Calculated properties

| formula | space group | method | result | measured |
|---|---|---|---|---|
| tetragonal CNNb2 | I4_1/amd | r²SCAN | crystal density 7.97 g cm⁻³; energy relative to competing phases 90 meV atom⁻¹; cohesive energy Ec 7.22 eV/atom; Fermi-level density of states 0.43 per eV per atom | - |
| tetragonal LiMgN | P4/nmm | rev-vdW-DF2 | crystal density 2.08 g cm⁻³; energy relative to competing phases 173 meV atom⁻¹ | LiMgN (antifluorite type): density = 2.41 g/cm³ |